1. LuPtP (P-6m2): r2SCAN (remark: without LO-TO splitting) ω$_{max}$(Γ) 330 1/cm
2. AgZn$_{2}$BO$_{4}$ (I$\bar{4}$2m): r2SCAN (remark: without LO-TO splitting) ω$_{max}$(Γ) 869 1/cm
3. CsKSn$_{2}$As$_{2}$ (P3m1): PBEsol (remark: without LO-TO splitting) ω$_{max}$(Γ) 208 1/cm
4. Ti2FeCoSb2 (R3m): SevenNet-0 (machine-learned potential) (remark: without LO-TO splitting) ω$_{max}$(Γ) 215 1/cm
5. Ti4Co7Ge6 (Im-3m): r2SCAN (remark: without LO-TO splitting) ω$_{max}$(Γ) 334 1/cm
6. TaVMn (Imma): PET-OMat-S (machine-learned potential) (remark: without LO-TO splitting) ω$_{max}$(Γ) 394 1/cm
7. Mg$_{30}$NiFeO$_{32}$ (P4/mmm): r²SCAN+U (remark: without LO-TO splitting) ω$_{max}$(Γ) 633 1/cm
8. TiNi$_{5}$ (Cmmm): MACE-MPA-0 (machine-learned potential) (remark: without LO-TO splitting) ω$_{max}$(Γ) 256 1/cm